Computed values

rock-salt MgO(100) on an orthorhombic SrHfO$_3$(010) substrate; r2SCAN+rVV10 with HSE06 band edges; valence band discontinuity ΔE$_v$ (positive if higher in the film) 0.174 eV; conduction band discontinuity ΔE$_c$ (positive if higher in the film) 1.12 eV